Simulation summary

At the MS-B86bl level, GaAuYLi (F-43m) shows a volume of the conventional unit cell (16 atoms) of 292.9 Å³ and a volume per atom of 18.31 Å³.